First-principles data

At the PBEsol level, Ti4MoAl (P4/mmm, #123) shows a unit cell volume of 95.66 Å³ and a number of formula units Z of 1.

According to PBEsol, Tl8C4Te2SeS (R3m, #160) has a volume of the conventional unit cell (hexagonal axes) of 1199 Å³, a number of formula units Z of 3 and a volume per atom of 24.97 Å³.

According to SevenNet-l3i5+D3(BJ) (machine-learned potential), titanium orthosilicate (TiSiO4) (R-3m, #166) has a volume of the conventional unit cell (hexagonal axes) of 736.5 Å³ and a number of formula units Z of 6.

According to PBEsol, ordered Cd0.5Zn0.5S0.25Te0.75 (P3m1, #156) has a cell volume V (8 atoms) of 229.3 Å³.

At the rVV10 level, SbTeCl (P3m1, #156) shows a unit-cell volume (Z = 1) of 95.28 Å³.

At the r2SCAN+U level, MnPF6 (R-3, #148) shows a unit cell volume (hexagonal axes) of 349.7 Å³ and a number of formula units Z of 3.

At the r2SCAN+U level, PbV2O7 (C2, #5) shows a unit-cell volume (Z = 2) of 306.2 Å³ and a volume per atom of 15.31 Å³.

According to PET-MAD-S 1.6 (machine-learned potential), ordered In0.25Ga0.25Al0.5Sb (Cm, #8) has a unit cell volume (16 atoms) of 490.6 Å³.

According to HSE06, KGaSe2 (I4/mcm, #140) has a volume of the conventional unit cell (16 atoms) of 429.8 Å³.

At the PET-OMAD-S (machine-learned potential) level, InGaN2 (P3m1, #156) shows a unit-cell volume of 107.5 Å³, a number of formula units Z of 2 and a volume per atom of 13.43 Å³.

According to r2SCAN+U+rVV10, RbMo3Br7 (Cc, #9) has a cell volume of 2732 Å³ and a number of formula units Z of 8.

At the LDA level, AuPd2Sn2 (Pmma, #51) shows a volume of the unit cell of 183.5 Å³ and a number of formula units Z of 2.

At the PBEsol level, Pd3AuZn4 (P4/mmm) shows a volume of the unit cell of 113.0 Å³ and a number of formula units Z of 1.

According to PET-OMat-S (machine-learned potential), ilmenite-type MgGeO3 (R-3) has a volume of the unit cell (hexagonal axes) of 303.1 Å³ and a number of atoms in the cell of 30.

At the r2SCAN level, Al9Si (P4/m, #83) shows a cell volume V of 156.6 Å³, a number of formula units Z of 1 and a volume per atom of 15.66 Å³.

According to LDA, SrCaRe2Bi4 (P4mm, #99) has a unit-cell volume of 201.9 Å³ and a number of formula units Z of 1.

At the PET-MAD-S 1.6+D3(BJ) (machine-learned potential) level, Ga2AlP3 (Imm2) shows a unit-cell volume of 240.6 Å³ and a number of atoms in the cell of 12.

At the r2SCAN+rVV10 level, Rb2Te (I41/amd) shows a unit cell volume (Z = 4) of 862.2 Å³ and a volume per atom of 71.85 Å³.

At the optB86b-vdW level, BaBi2Sb (P3_121, #152) shows a conventional cell volume (12 atoms) of 388.7 Å³ and a volume per atom of 32.39 Å³.

According to r2SCAN, MnCoGe (P6_3mc, #186) has a volume of the unit cell (6 atoms) of 76.92 Å³.

At the PET-OMat-S (machine-learned potential) level, AlB3N3P (Cm) shows a volume of the unit cell (Z = 2) of 160.8 Å³.

According to r2SCAN, LaMg4Cu (P-62m, #189) has a conventional cell volume (Z = 3) of 419.0 Å³.

According to HSE06, ordered Zn0.875Hg0.125Se0.875Te0.125 (P3m1, #156) has a unit cell volume (16 atoms) of 393.7 Å³.

At the r2SCAN level, PbO2 (C2/m) shows a cell volume of 264.5 Å³ and a number of formula units Z of 6.

At the PBE level, ZrTiLi2 (Imma) shows a cell volume V of 321.4 Å³ and a number of formula units Z of 4.

At the r2SCAN+rVV10 level, C18H20N6O6 (P-1, #2) shows a conventional cell volume (Z = 1) of 449.0 Å³ and a volume per atom of 8.980 Å³.

At the MACE-MPA-0 (machine-learned potential) level, Co4SiGe3 (Cm, #8) shows a unit cell volume of 206.9 Å³, a number of formula units Z of 2 and a volume per atom of 12.93 Å³.

According to r2SCAN, Pt6Sn5 (C2/c, #15) has a volume of the unit cell (44 atoms) of 868.1 Å³ and a volume per atom of 19.73 Å³.

At the r2SCAN+D4+SOC level, AuIn3As2Te2 (P-4m2, #115) shows a volume of the conventional unit cell of 244.0 Å³ and a number of atoms in the cell of 8.

At the HSEsol level, indium(I) sulfide (In2S) (P2_1/m, #11) shows a unit cell volume of 142.3 Å³ and a number of atoms in the cell of 6.

At the PBE+U level, 2H-copper gallium oxide (P6_3/mmc, #194) shows a unit cell volume (Z = 2) of 92.86 Å³.

At the GFN1-xTB (tight binding) level, SnW3S3Se5 (P3m1, #156) (remark: doubtful: it relaxed to a cell whose proportions differ from the given one's by over 8%) shows a unit cell volume (12 atoms) of 216.0 Å³.